Computed values

Mo2O3 (R-3c); r2SCAN+U; mean free path at which the normalized cumulative κph reaches 0.5 at 300 K in r²SCAN+U BTE calculations: 101.7 nm; four-phonon scattering fraction for heat-carrying modes at 300 K from the Boltzmann transport equation with r2SCAN+U: 2.3 %; enhancement of lattice thermal conductivity by isotopic purification at 300 K (r2SCAN+U): 4.5 %
V3NbO8 (Cm); r2SCAN+U; mean free path at which the normalized cumulative κph reaches 0.5 at 300 K in r²SCAN+U BTE calculations: 36.2 nm; four-phonon scattering fraction for heat-carrying modes at 300 K from the Boltzmann transport equation with r2SCAN+U: 7.0 %